Calculated properties

We ran r2SCAN+rVV10 on KSnClF2 (P2_1/m) and found that its volume of the conventional unit cell is 226.3 Å³ and its number of atoms in the cell is 10.

We ran MACE-MPA-0+D3(BJ) (machine-learned potential) on AlSiS (R-3m) and found that its volume of the conventional unit cell (hexagonal axes) is 364.5 Å³ and its number of atoms in the cell is 18.

We ran rev-vdW-DF2 on RbLiMgSe2 (I-4m2) and found that its volume of the conventional unit cell is 259.5 Å³ and its number of formula units Z is 2.

When CsAgP2O6 (C2) is calculated with r²SCAN, the volume of the conventional unit cell is 358.4 Å³ and the number of formula units Z is 2.

We ran vdW-DF-C09 on MgCd3SeTe3 (R3m) and found that its volume of the conventional unit cell (hexagonal axes) is 783.8 Å³, its number of atoms in the cell is 24 and its volume per atom is 32.66 Å³.

When LuScMn12P7 (Pm) is calculated with GGA-PBE, the volume of the conventional unit cell (21 atoms) is 261.9 Å³.

When Mg2MnH7 (Cmme) is calculated with r²SCAN, the volume of the conventional unit cell (40 atoms) is 289.6 Å³.

We ran r²SCAN on HgIrLi2 (I4/mmm) and found that its volume of the conventional unit cell (Z = 2) is 116.9 Å³.

We ran r²SCAN on LiTiNiAl (F-43m) and found that its volume of the conventional unit cell is 205.1 Å³ and its number of formula units Z is 4.

We ran r2SCAN+rVV10 on α-ThC2 (C2/c) and found that its volume of the conventional unit cell (12 atoms) is 186.1 Å³.

We ran PET-MAD-S 1.6 (machine-learned potential) on Ca6Mg5Al (Immm) and found that its volume of the conventional unit cell (Z = 2) is 731.9 Å³.

We ran PET-OMat-S (machine-learned potential) on vacancy-ordered double perovskite Cs2SnCl6 and found that its volume of the conventional unit cell (36 atoms) is 1245 Å³.